* monoclinic InTeO3Cl (P2_1/c): r2SCAN+rVV10 number of electrons in occupied 5p states per Te atom 1.9, Te 5p-band center vs. VBM (occupied states) -4.15 eV, number of electrons in occupied 3p states per Cl atom 5.4, Cl 3p-band center vs. VBM (occupied states) -1.92 eV, number of electrons in occupied 2p states per O atom 5.0, O 2p-band center vs. VBM (occupied states) -2.64 eV
* MnCo6As4 (P-6m2), (20-21) surface: r2SCAN meta-GGA E_surf 1.2 J m⁻²
* tetragonal Mn2CuGeS4 (I-42m): r2SCAN meta-GGA average net Bader charge per Cu atom 0.56 e, average net Bader charge per Mn atom 1.20 e, average net Bader charge per Ge atom 1.07 e, average net Bader charge per S atom -1.00 e
* tetragonal NbPb2O4 (I4/mmm): r2SCAN meta-GGA (remark: without LO-TO splitting) top zone-centre optical mode 525 cm^-1
* orthorhombic C5H7O2Tl (Iba2), free holes: r2SCAN+SOC (remark: The holes are so heavy that they may hop rather than move in bands, which the calculation assumes) thermoelectric power (TEP) at 300 K with doping of 1e+18 per cubic centimetre 766 μV/K, thermoelectric power (TEP) at 300 K with doping of 1e+19 per cubic centimetre 568 μV/K, thermoelectric power (TEP) at 300 K with doping of 1e+20 per cubic centimetre 369 μV/K, thermoelectric power (TEP) at 300 K with doping of 1e+21 per cubic centimetre 172 μV/K
* alpha′-Ga2S3 (Cc), Te_S center (site 2 of 3), 1 in 18: DD-RSH-CAM calculated widest DOS gap near the Fermi level EF 2.518 eV, calculated E_gap (HOMO-LUMO) 2.518 eV; vs experiment: undoped Ga2S3 (Cc): band gap 3.2 eV
* orthorhombic MnOF (Imma), at 300 K: r2SCAN+U median heat-carrier MFP 30 nm, median group velocity of heat-carrying phonons 3.6 km s⁻¹, median relaxation time of heat-carrying phonons 6.0 ps
* BiMg2O2(PO4) (Pnma), O vacancy, site 8d at 0.0 0.5 0.83: HSE06 hybrid DFT (remark: further charges may be stable) trap level Et − Ev (0/+2) 2.86 eV, trap depth Ec − Et (0/+2) 2.23 eV
* trigonal ZnYCsBr6 (P312): HSE06 hybrid DFT calculated Eg^dir 4.69 eV, calculated E_gap with SO coupling 4.53 eV, calculated direct band gap with SOC 4.53 eV
* orthorhombic Hg4SeS3 (Amm2): PET-OMat-S (machine-learned potential) E_form -0.1 eV/atom
* monoclinic HfSc5C4 (C2/m): r2SCAN, harmonic r²SCAN maximum phonon frequency ω_max 629 cm^-1, DFT (r2SCAN) frequency of the lowest-lying period-doubling lattice mode (imaginary taken as negative) 64 cm^-1, r2SCAN ratio of the top to the bottom of the first phonon gap (1 if gapless) 1, CV per unit volume at 298 K (r²SCAN, harmonic) 2.136 MJ/(m³·K)
* monoclinic NbCuO3 (C2/m), O_i center: r2SCAN with HSE06 band edges unpaired-electron count n_unp at a net charge of -1 1, unpaired-electron count n_unp at a net charge of -2 0.00
* triclinic CaGe2O5, Va_Ca center, in the growth that favours it most: r2SCAN with HSE06 band edges defect formation energy at the valence band maximum (q = +2) 3.73 eV, defect formation energy at the valence band maximum (q = +1) 4.04 eV, defect formation energy at the valence band maximum (q = -1) 5.26 eV, defect formation energy at the valence band maximum (q = -2) 6.90 eV
* orthorhombic GaLaSrGe (Amm2): r2SCAN meta-GGA bulk elastic modulus 48 GPa
* tetragonal In2AgCa3 (P4/mmm), (110) surface, 13.1 Å film: vdW-DF3-opt2 calculated energy band gap 0.0 eV
* tetragonal AlKGeO4 (I-4): r2SCAN meta-GGA orientationally averaged effective hole mass (harmonic average) 3.566 m_e
* orthorhombic Nb2TiSb (Ama2): r2SCAN meta-GGA G-modulus 49.6 GPa, Young's modulus 135 GPa, Poisson coefficient 0.36, D_calc 8.13 g/cc, bulk modulus 161 GPa, universal anisotropy index (5G_V/GR + KV/KR − 6) 0.54
* monoclinic Cr3Ba8N8 (C2/m): r2SCAN meta-GGA E_form -0.8 eV/atom
* orthorhombic platinum tetrafluoride (110) with a tetragonal molybdenum disilicide (001) overlayer: r2SCAN+rVV10 (remark: this method failed a lab check: work of separation) work of separation 3.23 J m⁻²
* tetragonal AlGaCu2Te4 (I-4), CB electrons: r2SCAN+SOC (remark: The undoped crystal's own electrons and holes change the coefficient by 10 μV/K or more up to 10¹⁸ per cm³ at 900 K, and the second set's often at heavier doping and lower temperature too. Those values hang on the gap, and on giving electrons and holes the same relaxation time. r2SCAN usually makes a gap too narrow. HSE06 gives these bands a gap of 1.39 eV) highest power factor normalised by the relaxation time at 300 K 6.1 ×10¹⁰ W/(m K² s), highest power factor normalised by the relaxation time at 600 K 21 ×10¹⁰ W/(m K² s), highest power factor normalised by the relaxation time at 900 K 36 ×10¹⁰ W/(m K² s)
* orthorhombic Ga4CaO7 (Pmn2_1): r2SCAN meta-GGA (remark: signs depend on the cell's orientation) electronic term of the EO tensor element r23 -0.08 pm/V, electronic term of the EO tensor element r13 0.56 pm/V, electronic term of the EO tensor element r33 -0.29 pm/V, electronic term of the EO tensor element r51 0.56 pm/V, electronic term of the EO tensor element r42 -0.08 pm/V
* orthorhombic InRu2Y2 (Immm): r2SCAN meta-GGA Y 4d partial density of states at the Fermi level per eV per Y atom 0.48, Ru 4d partial density of states at the Fermi level per eV per Ru atom 0.81, In 5s partial density of states at the Fermi level per eV per In atom 0.042, In 5p partial density of states at the Fermi level per eV per In atom 0.38
* Fm-3m SrO(100) on P-3m1 CaMg2As2(0001), fit 2: r2SCAN+rVV10 work of separation 1.16 J m⁻², shortest interatomic distance across the interface 1.97 Å, dipole-induced potential shift at the interface -2.15 eV
* tetragonal Ni4NbP2 (P4_2/mnm), (001) surface, 5.3 Å film: SOGGA calculated energy band gap 0.0 eV
* YSe2 (Immm): HSE06 hybrid DFT calculated energy band gap 0.9 eV
* orthorhombic CdAg2SiSe2S2 (Fmm2): r2SCAN meta-GGA powder SHG coefficient 11.5 pm/V, maximum SHG coefficient d for parallel pump and harmonic polarizations 19.9 pm/V, Miller δ 0.070 pm/V
* monoclinic Ag5PSe6 (C2/m): r2SCAN meta-GGA average net Bader charge per Ag atom 0.40 e, average net Bader charge per P atom 0.46 e, average net Bader charge per Se atom -0.41 e
* SrHgPb (P63mc): HSE06 hybrid DFT calculated energy band gap 0.0 eV
* triclinic GaFeLa4 (P-1): r2SCAN meta-GGA density of states at the Fermi energy 0.83 per eV per atom
* orthorhombic In2Cu2O5 (Pna2_1): r2SCAN shifted to the HSE06 gap calculated absorption edge offset above Eg 0.41 eV, direct absorption onset at α = 10 μm⁻¹ 3.21 eV, linear absorption coefficient (direct transitions, 589 nm) 0.00 per μm, maximum theoretical PV efficiency for a 0.5-micrometer-thick absorber (direct absorption only) 5.3 %
* Ni21Zn2B20 (I4/mmm), neutral Ni vacancy, site 8j at 0.24 0.5 0, Ni-rich: r2SCAN meta-GGA formation energy before relaxation 1.01 eV, change in net magnetic moment 0.0 μ_B
* BiTeI (P3m1), holes: r2SCAN+SOC (remark: The undoped crystal's own electrons and holes change the coefficient by 10 μV/K or more up to 10¹⁹ per cm³ at 600 K and up to 10¹⁹ at 900 K, and the second set's often at heavier doping and lower temperature too. Those values, of which some even have their sign reversed, hang on the gap, and on giving electrons and holes the same relaxation time. r2SCAN usually makes a gap too narrow. HSE06 gives these bands a gap of 0.44 eV) thermoelectric power (TEP) at 600 K with doping of 1e+18 per cubic centimetre 128 μV/K, thermoelectric power (TEP) at 600 K with doping of 1e+19 per cubic centimetre 326 μV/K, thermoelectric power (TEP) at 600 K with doping of 1e+20 per cubic centimetre 180 μV/K, thermoelectric power (TEP) at 600 K with doping of 1e+21 per cubic centimetre 80 μV/K